Calculated properties

| Compound | Symmetry | Theory | Heat capacity at constant pressure at 300 K by r2SCAN [J/(mol K)] |
|---|---|---|---|
| NbMnPd6 | P4/mmm | r²SCAN, quasi-harmonic to first order, at constant pressure, with the electrons' part, if any | 197.6 |
| Cu3Cd2Zn | P63/mmc | r²SCAN, quasi-harmonic to first order, at constant pressure, with the electrons' part, if any | 151.2 |
| CaPd3Se4 | Pm-3n | r²SCAN, quasi-harmonic to first order, at constant pressure, with the electrons' part, if any | 192.8 |
| CoMn3Hf2 | P4332, #212 | r²SCAN, quasi-harmonic to first order, at constant pressure, with the electrons' part, if any | 144.0 |